Calculated properties

Formula & Symmetry & Functional & Result \\
\hline
TiSnPtS6 & R3 & rev-vdW-DF2 & cell volume (hexagonal axes, Z = 3) 560.2 Å³ \\
La2TbTiO6 & P21/m & r2SCAN+U & cell volume 283.0 Å³; number of formula units Z 2 \\
t-zirconium dioxide & - & r2SCAN & cell volume (6 atoms) 67.68 Å³ \\
lithium antimonide (Li3Sb) & Pm-3n & PET-OMAD-S+D3(BJ) (machine-learned potential) & cell volume 127.6 Å³; number of atoms in the cell 8 \\
C7H5NTe5 & P-1 & r2SCAN+D4 & cell volume 621.9 Å³; number of atoms in the cell 36 \\
RbV3O8 & P21/m & r2SCAN & cell volume (Z = 2) 332.2 Å³ \\
Cu2HgSiS4 & Pc & PET-OMat-S (machine-learned potential) & cell volume 315.5 Å³; number of formula units Z 2; volume per atom 19.72 Å³ \\
ScInCrCl6 & C2 & r2SCAN+U+rVV10 & cell volume (18 atoms) 496.8 Å³ \\
RbNaMgTiO4 & I-4 & PBEsol & cell volume (16 atoms) 243.0 Å³ \\
NaZn2GaO4 & I-42m & CHGNet 0.3.0 (machine-learned potential) & cell volume 205.5 Å³; number of formula units Z 2; volume per atom 12.84 Å³ \\
AgCu2AsS4 & Pmn21 & HSE06+D3 & cell volume (Z = 2) 301.8 Å³; volume per atom 18.86 Å³ \\
Cd6InSb4I3 & R3 & r2SCAN & cell volume (hexagonal axes) 1572 Å³; number of formula units Z 3 \\
In8P7As & Cm & MACE-MPA-0+D3(BJ) (machine-learned potential) & cell volume 840.0 Å³; number of atoms in the cell 32; volume per atom 26.25 Å³ \\
In4GaP2As3 & R3m & PET-OMat-S (machine-learned potential) & cell volume (hexagonal axes, 30 atoms) 817.0 Å³ \\
BaAgF6 & R-3m & r2SCAN & cell volume (hexagonal axes) 354.4 Å³; number of formula units Z 3 \\
1T-PtSe2 & P-3m1 & r2SCAN+D3(BJ) & cell volume (Z = 1) 62.79 Å³ \\
SrLaSn4 & P2/m & PBEsol & cell volume (Z = 1) 182.1 Å³ \\
WTlOBr4 & C2/m & rVV10 & cell volume (Z = 2) 371.6 Å³ \\
Ca5Pd2Pt & I4/mcm & r2SCAN & cell volume 816.3 Å³; number of atoms in the cell 32 \\
Ag4Mn3Te8 & R-3m & r2SCAN+rVV10 & cell volume (hexagonal axes, Z = 3) 1194 Å³ \\
CoSb2 & I4/mcm & HSE06 & cell volume 223.8 Å³; number of atoms in the cell 12 \\
nickel(II) chloride (NiCl2) & P21/c & r2SCAN+rVV10 & cell volume (Z = 2) 119.8 Å³; volume per atom 19.96 Å³ \\
Ga5Al2As5Sb2 & R3m & r2SCAN & cell volume (hexagonal axes) 1033 Å³; number of formula units Z 3; volume per atom 24.59 Å³ \\
MgHgGe2P4 & I-4 & r2SCAN & cell volume 354.3 Å³; number of atoms in the cell 16; volume per atom 22.14 Å³ \\
Ti4Ir2Si3Ge & Amm2 & N12 & cell volume (20 atoms) 289.4 Å³ \\
AlB6N4P3 & R3m & GFN1-xTB (tight binding) & cell volume (hexagonal axes, Z = 3) 390.9 Å³ \\
Ba2IrGa & R3m & r2SCAN & cell volume (hexagonal axes) 451.0 Å³; number of atoms in the cell 12 \\
Zr4MoAl3 & P4/mmm & r2SCAN & cell volume (Z = 1) 153.1 Å³; volume per atom 19.14 Å³ \\
Ba3MgSi2 & Ibam & r2SCAN & cell volume (Z = 4) 833.8 Å³; volume per atom 34.74 Å³ \\
ScSb3Se4S2 & Pm & HSE06+D3(BJ) & cell volume 243.2 Å³; number of formula units Z 1; volume per atom 24.32 Å³ \\
Co2Ag3 & R-3m & PBEsol & cell volume (hexagonal axes, Z = 3) 215.1 Å³ \\
Sc2GaAlO6 & P-6m2 & PBEsol & cell volume 106.5 Å³; number of formula units Z 1 \\